At the the study of doping limits (r2SCAN+rVV10, against HSE06's band edges) level, CuCdAlTe3 (#122) shows a p-type doping limit relative to the valence band maximum of 0.19 eV and an n-type doping limit below the conduction band minimum of 1.026 eV.

At the the study of doping limits (r2SCAN, against HSE06's band edges) level, CdZrSn5O13 (#12) shows a p-type doping limit relative to the valence band maximum of 1.55 eV.

According to the study of doping limits (r2SCAN+rVV10, against HSE06's band edges), RbDy2CuS4 (#63) has a p-type doping limit relative to the valence band maximum of -0.44 eV and an n-type doping limit below the conduction band minimum of 0.12 eV.

At the the study of doping limits (r2SCAN, against HSE06's band edges) level, Cs2TiTeS2 (Cmcm) shows a p-type doping limit relative to the valence band maximum of 0.40 eV and an n-type doping limit below the conduction band minimum of -0.77 eV.